Simulation summary

- Ga3Al2N4P (space group R3m): r2SCAN unit-cell volume (hexagonal axes) 374.8 Å³, number of formula units Z 3
- BeCd3Te2Se2 (space group Cmm2): Hartree-Fock+SOC unit-cell volume (16 atoms) 493.3 Å³
- Sr3O(O2)2 (space group Immm): r2SCAN unit-cell volume 241.8 Å³, number of atoms in the cell 16, volume per atom 15.11 Å³
- TaNbCN (space group P3m1): PBE unit-cell volume (Z = 1) 44.98 Å³, volume per atom 11.25 Å³
- CaTiO3 (space group P4mm): r2SCAN unit-cell volume 58.72 Å³, number of atoms in the cell 5
- Bi2MgTe4 (space group R-3m): vdW-DF3-opt2 unit-cell volume (hexagonal axes) 678.3 Å³, number of formula units Z 3, volume per atom 32.30 Å³
- Ca2Mg2ThGe3O12 (space group Ibca): r2SCAN unit-cell volume (160 atoms) 1974 Å³
- La2S2Se (space group Immm): r2SCAN+D4+SOC unit-cell volume 331.0 Å³, number of atoms in the cell 10, volume per atom 33.10 Å³
- AlB3As2P2 (space group Fmm2): PBEsol unit-cell volume 467.4 Å³, number of atoms in the cell 32, volume per atom 14.61 Å³
- MnTiSe4 (space group P2/m): r2SCAN+rVV10 unit-cell volume (6 atoms) 129.8 Å³
- BaSiOSe2 (space group P2_1): PBE unit-cell volume 305.5 Å³, number of formula units Z 2, volume per atom 30.55 Å³
- alpha-quartz SiO2 (space group P3_221): r2SCAN+D3(BJ)-ATM unit-cell volume (9 atoms) 111.5 Å³
- MgP8N14 (space group Cmcm): r2SCAN unit-cell volume 985.3 Å³, number of formula units Z 4
- LiNbO3-type LiTaO3: PBEsol unit-cell volume (hexagonal axes, 30 atoms) 314.9 Å³
- EuBe3O4 (space group P-62c): r2SCAN unit-cell volume 161.4 Å³, number of formula units Z 2
- Ga3P2As (space group P-4m2): PET-OMat-S (machine-learned potential) unit-cell volume (12 atoms) 261.6 Å³